r²SCAN run on intermetallic BaSn (Cmcm) finished: unit cell volume (Z = 4) = 319.6 Å³
GGA-PBE run on intermetallic CuTaW2 (P4mm) finished: unit cell volume (4 atoms) = 62.40 Å³
MACE-MPA-0 (machine-learned potential) run on RuAsP (Pmn21) finished: cell volume = 94.86 Å³, number of atoms in the cell = 6
r2SCAN+U+rVV10 run on potassium manganese oxide KMnO2 (Pmc21) finished: unit cell volume = 208.0 Å³, number of atoms in the cell = 16
EAM (force field) run on intermetallic FeCo2 (I4/mmm) finished: volume of the conventional unit cell (Z = 2) = 67.64 Å³, volume per atom = 11.27 Å³
rev-vdW-DF2 run on 2H-WS2 (P63/mmc) finished: unit cell volume (Z = 2) = 108.0 Å³
GGA-PBEsol run on barium platinum oxide Ba2PtO4 (Pbam) finished: volume of the conventional unit cell (Z = 2) = 220.5 Å³
GGA-PBEsol run on CoRhNi2Cu3 (P21/m) finished: cell volume (Z = 2) = 158.8 Å³
r²SCAN run on intermetallic Sc2Au2CuAg (I4/mmm) finished: volume of the conventional unit cell (Z = 4) = 421.0 Å³
r²SCAN run on intermetallic HfCoIrGa (F-43m) finished: cell volume (16 atoms) = 237.4 Å³, volume per atom = 14.84 Å³
GGA-PBEsol run on strontium calcium oxide SrCa4O5 (C2/m) finished: conventional cell volume = 285.7 Å³, number of formula units Z = 2
r²SCAN run on Si7C (P-43m) finished: unit-cell volume = 138.4 Å³, number of formula units Z = 1, volume per atom = 17.30 Å³
r2SCAN+rVV10 run on francium copper tantalum sulfide Fr3Cu3Ta2S8 (C2) finished: cell volume = 885.8 Å³, number of atoms in the cell = 32
GGA-PBEsol run on RbBa7Sc4Nb4O24 (P-43m) finished: volume of the conventional unit cell = 550.0 Å³, number of formula units Z = 1
HSE06+D3 run on cadmium gallium sulfide CdGa2S4 (P-4m2) finished: conventional cell volume = 155.5 Å³, number of formula units Z = 1
r²SCAN run on intermetallic CaHgPb (P63/mmc) finished: volume of the conventional unit cell (6 atoms) = 170.9 Å³
r²SCAN run on intermetallic Mg2Ga2Al3 (C2/m) finished: volume of the unit cell (14 atoms) = 254.4 Å³
GGA-PBE run on TiFeSi (P-62m) finished: cell volume (Z = 3) = 118.0 Å³
GGA-PBEsol run on AgScSe2 (P42/m) finished: conventional cell volume (8 atoms) = 232.5 Å³
r2SCAN+D3(BJ) run on Na4SeSO8 (F222) finished: unit cell volume (56 atoms) = 720.8 Å³
r2SCAN+rVV10 run on Rb2Sb2Te5 (P-1) finished: volume of the unit cell = 358.6 Å³, number of atoms in the cell = 9
PET-OMAD-S (machine-learned potential) run on intermetallic Hf2Zn (I4/mmm) finished: cell volume V = 114.8 Å³, number of atoms in the cell = 6
r2SCAN+rVV10 run on mercury tin chloride HgSnCl2 (P-3m1) finished: volume of the unit cell = 339.0 Å³, number of formula units Z = 2
HSE06 run on zinc bromide ZnBr3 (C2) finished: volume of the unit cell (Z = 4) = 588.8 Å³, volume per atom = 36.80 Å³